First-principles data

Within r²SCAN+rVV10 shifted to the HSE06 gap, monoclinic CdMgSe2 (space group #8) is found to have a computed onset above band gap of 0.04 eV, an onset of direct absorption at 10 per μm of 3.70 eV, a direct absorption at 589 nm of 0.00 per μm and an efficiency of an ideal solar cell 0.5 μm thick by direct absorption of 11.2 %.
trigonal Np2O2Se (space group #164) was studied in r²SCAN shifted to the HSE06 gap, where its computed onset above band gap equals 0.04 eV, its onset of direct absorption at 10 per μm equals 2.17 eV, its direct absorption at 589 nm equals 7.2 per μm and its efficiency of an ideal solar cell 0.5 μm thick by direct absorption equals 22.0 %.
Within r²SCAN+rVV10 shifted to the HSE06 gap, tetragonal TlCsGeBr2Cl2 (space group #107) is found to have a computed onset above band gap of 0.01 eV, an onset of direct absorption at 10 per μm of 2.46 eV, a direct absorption at 589 nm of 0.00 per μm and an efficiency of an ideal solar cell 0.5 μm thick by direct absorption of 19.0 %.
monoclinic KSb2 (space group #12) was studied in r²SCAN+rVV10 shifted to the HSE06 gap, where its computed onset above band gap equals 0.50 eV, its onset of direct absorption at 10 per μm equals 1.35 eV, its direct absorption at 589 nm equals 31 per μm and its efficiency of an ideal solar cell 0.5 μm thick by direct absorption equals 15.7 %.
Within r²SCAN+rVV10 shifted to the HSE06 gap, NaTl2USe4 (space group P2/m) is found to have a computed onset above band gap of 0.29 eV, an onset of direct absorption at 10 per μm of 2.30 eV, a direct absorption at 589 nm of 4.8 per μm and an efficiency of an ideal solar cell 0.5 μm thick by direct absorption of 25.0 %.
Within r²SCAN+rVV10 shifted to the HSE06 gap, Ba2AmS6 (space group P42/nmc) is found to have a computed onset above band gap of 0.17 eV, an onset of direct absorption at 10 per μm of 1.18 eV, a direct absorption at 589 nm of 9.1 per μm and an efficiency of an ideal solar cell 0.5 μm thick by direct absorption of 23.9 %.
Within r²SCAN shifted to the HSE06 gap, monoclinic PtCuAg2O4 (space group #10) is found to have a computed onset above band gap of 0.57 eV, an onset of direct absorption at 10 per μm of 2.53 eV, a direct absorption at 589 nm of 0.00 per μm and an efficiency of an ideal solar cell 0.5 μm thick by direct absorption of 10.5 %.
rhombohedral Bi2HgFr4 (space group #166) was studied in r²SCAN shifted to the HSE06 gap + SOC, where its computed onset above band gap equals 0.66 eV, its onset of direct absorption at 10 per μm equals 1.57 eV, its direct absorption at 589 nm equals 22 per μm and its efficiency of an ideal solar cell 0.5 μm thick by direct absorption equals 7.2 %.
SrCo3(PO4)3 (space group Imma) was studied in r²SCAN+U shifted to the HSE06 gap, where its computed onset above band gap equals 0.31 eV, its onset of direct absorption at 10 per μm equals 2.14 eV, its direct absorption at 589 nm equals 6.2 per μm and its efficiency of an ideal solar cell 0.5 μm thick by direct absorption equals 22.6 %.
Within r²SCAN shifted to the HSE06 gap, orthorhombic TaPuCsO6 (space group #74) is found to have a computed onset above band gap of 0.18 eV, an onset of direct absorption at 10 per μm of 3.52 eV, a direct absorption at 589 nm of 0.00 per μm and an efficiency of an ideal solar cell 0.5 μm thick by direct absorption of 7.0 %.
Within r²SCAN+U shifted to the HSE06 gap, CrVO3 (space group P1) is found to have a computed onset above band gap of 0.01 eV, an onset of direct absorption at 10 per μm of 2.85 eV, a direct absorption at 589 nm of 0.00 per μm and an efficiency of an ideal solar cell 0.5 μm thick by direct absorption of 12.5 %.
Within r²SCAN+rVV10 shifted to the HSE06 gap, Cs3PrAc2Te6 (space group C2/m) (remark: 4f levels left out) is found to have a computed onset above band gap of 0.43 eV, an onset of direct absorption at 10 per μm of 2.87 eV, a direct absorption at 589 nm of 0.00 per μm and an efficiency of an ideal solar cell 0.5 μm thick by direct absorption of 6.7 %.
monoclinic SnBi2S4 (space group #12) was studied in r²SCAN+rVV10 shifted to the HSE06 gap, where its computed onset above band gap equals 0.39 eV, its onset of direct absorption at 10 per μm equals 1.88 eV, its direct absorption at 589 nm equals 15 per μm and its efficiency of an ideal solar cell 0.5 μm thick by direct absorption equals 18.6 %.
orthorhombic Bi2SrSe4 (space group #63) was studied in r²SCAN shifted to the HSE06 gap + SOC, where its computed onset above band gap equals 0.24 eV, its onset of direct absorption at 10 per μm equals 1.48 eV, its direct absorption at 589 nm equals 36 per μm and its efficiency of an ideal solar cell 0.5 μm thick by direct absorption equals 9.6 %.
In2GaPuI6 (space group R3) was studied in r²SCAN+rVV10 shifted to the HSE06 gap, where its computed onset above band gap equals 0.16 eV, its onset of direct absorption at 10 per μm equals 3.93 eV, its direct absorption at 589 nm equals 0.92 per μm and its efficiency of an ideal solar cell 0.5 μm thick by direct absorption equals 17.1 %.
monoclinic SbP5 (space group #8) was studied in r²SCAN+rVV10 shifted to the HSE06 gap, where its computed onset above band gap equals 0.32 eV, its onset of direct absorption at 10 per μm equals 1.67 eV, its direct absorption at 589 nm equals 17 per μm and its efficiency of an ideal solar cell 0.5 μm thick by direct absorption equals 23.4 %.
Within r²SCAN shifted to the HSE06 gap + SOC, rhombohedral BiNaSeS (space group #160) is found to have a computed onset above band gap of 0.21 eV, an onset of direct absorption at 10 per μm of 1.96 eV, a direct absorption at 589 nm of 19 per μm and an efficiency of an ideal solar cell 0.5 μm thick by direct absorption of 26.6 %.
Na3Mn2US6 (space group C2/m) was studied in r²SCAN shifted to the HSE06 gap, where its computed onset above band gap equals 0.09 eV, its onset of direct absorption at 10 per μm equals 2.39 eV, its direct absorption at 589 nm equals 0.00 per μm and its efficiency of an ideal solar cell 0.5 μm thick by direct absorption equals 16.1 %.
Within r²SCAN+rVV10 shifted to the HSE06 gap, hexagonal potassium disulfide (space group #194) is found to have a computed onset above band gap of 0.04 eV, an onset of direct absorption at 10 per μm of 3.72 eV, a direct absorption at 589 nm of 0.00 per μm and an efficiency of an ideal solar cell 0.5 μm thick by direct absorption of 6.9 %.
trigonal BiKGeTe3 (space group #156) was studied in r²SCAN+rVV10 shifted to the HSE06 gap, where its computed onset above band gap equals 0.24 eV, its onset of direct absorption at 10 per μm equals 1.76 eV, its direct absorption at 589 nm equals 33 per μm and its efficiency of an ideal solar cell 0.5 μm thick by direct absorption equals 24.2 %.
trigonal LiKTeI6 (space group #149) was studied in r²SCAN shifted to the HSE06 gap + SOC, where its computed onset above band gap equals 0.03 eV, its onset of direct absorption at 10 per μm equals 2.24 eV, its direct absorption at 589 nm equals 2.1 per μm and its efficiency of an ideal solar cell 0.5 μm thick by direct absorption equals 20.2 %.
Ag2Cr2O7 (space group P-1) was studied in r²SCAN shifted to the HSE06 gap, where its computed onset above band gap equals 0.05 eV, its onset of direct absorption at 10 per μm equals 2.62 eV, its direct absorption at 589 nm equals 0.00 per μm and its efficiency of an ideal solar cell 0.5 μm thick by direct absorption equals 12.3 %.
Sr2CaP2 (space group Cmc21) was studied in r²SCAN+rVV10 shifted to the HSE06 gap, where its computed onset above band gap equals 0.03 eV, its onset of direct absorption at 10 per μm equals 2.94 eV, its direct absorption at 589 nm equals 0.00 per μm and its efficiency of an ideal solar cell 0.5 μm thick by direct absorption equals 18.7 %.
Tl2MnSiSe4 (space group I-42m) was studied in r²SCAN+rVV10 shifted to the HSE06 gap, where its computed onset above band gap equals 0.54 eV, its onset of direct absorption at 10 per μm equals 2.54 eV, its direct absorption at 589 nm equals 4.1 per μm and its efficiency of an ideal solar cell 0.5 μm thick by direct absorption equals 19.6 %.